{"formula": "In₂Ga₂As₃Sb", "sg": "Fmm2", "xc": "r2SCAN meta-GGA", "unit cell volume [Å³]": 866.2, "number of formula units Z": 4}
{"formula": "Sc₃TaC₂", "sg": "R-3m", "xc": "r2SCAN meta-GGA", "unit cell volume (hexagonal axes, Z = 6) [Å³]": 586.8}
{"formula": "α-tin", "sg": "Fd-3m", "xc": "r2SCAN meta-GGA", "unit cell volume [Å³]": 283.1, "number of atoms in the cell": 8, "volume per atom [Å³]": 35.39}
{"formula": "Mg₅Au", "sg": "R32", "xc": "DFT-LDA", "unit cell volume (hexagonal axes, 18 atoms) [Å³]": 343.5}
{"formula": "GaAl₃Sb₄", "sg": "P3m1", "xc": "PET-MAD-S 1.6 (machine-learned potential)", "unit cell volume [Å³]": 235.1, "number of formula units Z": 1}
{"formula": "La₂(CN₂)₃", "sg": "C2/m", "xc": "r2SCAN meta-GGA", "unit cell volume [Å³]": 330.2, "number of atoms in the cell": 22}
{"formula": "ScTaPt2Ga2", "sg": "Pmc21", "xc": "r2SCAN meta-GGA", "unit cell volume [Å³]": 196.8, "number of atoms in the cell": 12}
{"formula": "SrPdIn4", "sg": "Cmcm", "xc": "r2SCAN meta-GGA", "unit cell volume [Å³]": 592.6, "number of formula units Z": 4}
{"formula": "rock-salt lead selenide", "sg": "Fm-3m", "xc": "GGA-PBE", "unit cell volume [Å³]": 240.2, "number of atoms in the cell": 8}
{"formula": "K2CdHgSb2", "sg": "P-6m2", "xc": "r2SCAN meta-GGA", "unit cell volume [Å³]": 207.8, "number of formula units Z": 1, "volume per atom [Å³]": 34.64}
{"formula": "CuFeRu2O6", "sg": "C2/m", "xc": "r²SCAN+U", "unit cell volume (Z = 12) [Å³]": 1318, "volume per atom [Å³]": 10.98}
{"formula": "ordered In₀.₂₅Ga₀.₅Al₀.₂₅As", "sg": "I-42m", "xc": "revM06", "unit cell volume (16 atoms) [Å³]": 381.2}